Simulation summary

1. orthorhombic RhScZr (Cmcm): r2SCAN meta-GGA spectral reflectance R(λ) at 450 nm 48 %, spectral reflectance R(λ) at 550 nm 56 %, spectral reflectance R(λ) at 633 nm 59 %, spectral reflectance R(λ) at 650 nm 60 %
2. monoclinic Br₃La₆PdRu₂ (C2/m): r2SCAN+rVV10 spectral reflectance R(λ) at 450 nm 39 %, spectral reflectance R(λ) at 550 nm 35 %, spectral reflectance R(λ) at 633 nm 39 %, spectral reflectance R(λ) at 650 nm 38 %